Simulation summary

crystal, symmetry, case, functional, lowest ω_opt(Γ) (< 0 if imaginary) [cm^-1]
ZrHf2SSe5, P3m1, -0.5% uniaxial strain along [11-20], r2SCAN+rVV10, 18.01